DFT results

compound	symmetry	method	result
NiRe2O8	C2/m	r2SCAN+U+rVV10	vibrational Helmholtz free energy at 50 K 74 meV per atom; vibrational Helmholtz free energy at 100 K 72 meV per atom; vibrational Helmholtz free energy at 200 K 59 meV per atom; vibrational Helmholtz free energy at 298 K 39 meV per atom; vibrational Helmholtz free energy at 600 K -57 meV per atom; vibrational Helmholtz free energy at 1000 K -237 meV per atom
Mg₂NbN₃	C2/c	HSE06	theoretical minimum vertical gap between the valence and conduction bands 2.52 eV; theoretical band gap with SOC 1.94 eV